Hf$_{3}$TiN$_{4}$ (space group No. 65) | PBE | volume of the conventional unit cell: 179.5 Å³ | number of formula units Z: 2 | volume per atom: 11.22 Å³
ordered Hf$_{0.75}$Ti$_{0.25}$O$_{2}$ (space group No. 123) | MACE-MPA-0 (machine-learned potential) | volume of the unit cell: 126.5 Å³ | number of atoms in the cell: 12
Co$_{12}$Ni$_{17}$ (space group No. 217) | r²SCAN | cell volume (58 atoms): 626.4 Å³
Cd$_{2}$ZnHgTe$_{4}$ (space group No. 8) | r²SCAN | cell volume V: 536.4 Å³ | number of formula units Z: 2